First-principles data

Hf4C3N [Pm-3m, No. 221]
functional: LDA
cell volume (8 atoms): 94.18 Å³

Co8Fe [I4/mmm, No. 139]
functional: PBEsol
conventional cell volume: 189.3 Å³
number of atoms in the cell: 18

ZnAgTi4 [P4/mmm, No. 123]
functional: PBEsol
cell volume (6 atoms): 96.86 Å³

Zn3Pt3Sc2Zr [Amm2, No. 38]
functional: r2SCAN+D3(BJ)-ATM
unit cell volume (18 atoms): 308.1 Å³

Au4Mg5Ge [P4/mmm, No. 123]
functional: r2SCAN
cell volume (10 atoms): 177.9 Å³
volume per atom: 17.79 Å³

cubic Laves phase W2Hf
functional: PBE
conventional cell volume (Z = 8): 442.6 Å³

Cr3K4O6Cl7 [P-1, No. 2]
functional: r2SCAN
conventional cell volume (20 atoms): 503.8 Å³

WRe5B2 [Amm2]
functional: r2SCAN
volume of the unit cell: 199.0 Å³
number of formula units Z: 2

BiPtK [P2_13, No. 198]
functional: r2SCAN
cell volume V: 386.4 Å³
number of atoms in the cell: 12

Ti6Sn5 [Immm]
functional: r2SCAN
unit cell volume (Z = 4): 860.2 Å³

Ba4Ag3In [Pm]
functional: r2SCAN
cell volume V (Z = 1): 299.5 Å³

titanium dibromide (TiBr2) [Fm-3m, No. 225]
functional: PBEsol
unit cell volume: 276.5 Å³
number of atoms in the cell: 12

CaRb2Cl4 [I4/mmm, No. 139]
functional: r2SCAN+rVV10
unit-cell volume: 457.1 Å³
number of formula units Z: 2
volume per atom: 32.65 Å³

TiNb2AlC2 [P63/mmc]
functional: PBEsol
cell volume: 153.9 Å³
number of atoms in the cell: 12
volume per atom: 12.82 Å³

BaPbO2 [Pmc21]
functional: HSE06+D3
unit-cell volume (Z = 2): 157.1 Å³

HgZnSi2Bi4 [I-4, No. 82]
functional: PBEsol
unit cell volume: 507.5 Å³
number of atoms in the cell: 16

Zn8AsP7Se8S16 [Cm, No. 8]
functional: r2SCAN+D4
cell volume: 1700 Å³
number of formula units Z: 2
volume per atom: 21.25 Å³

ilmenite-type potassium metaantimonate
functional: PBEsol
volume of the conventional unit cell (hexagonal axes, Z = 6): 464.1 Å³

aluminum antimonide (AlSb) [F-43m, No. 216]
functional: PET-OMat-S (machine-learned potential)
volume of the conventional unit cell: 241.8 Å³
number of atoms in the cell: 8

Al5GaP6 [P3m1, No. 156]
functional: PBEsol
unit cell volume (12 atoms): 245.0 Å³

Zn2HgO3 [R3, No. 146]
functional: PBEsol
volume of the conventional unit cell (hexagonal axes, Z = 6): 484.3 Å³
volume per atom: 13.45 Å³

Pt9RhCo2 [P4/mmm, No. 123]
functional: r2SCAN
cell volume V (Z = 1): 175.8 Å³

Ba3GeS4 [Cm]
functional: r2SCAN
unit cell volume: 499.2 Å³
number of atoms in the cell: 16

NbTiF6 [Fm-3m, No. 225]
functional: r2SCAN
unit cell volume (Z = 4): 521.6 Å³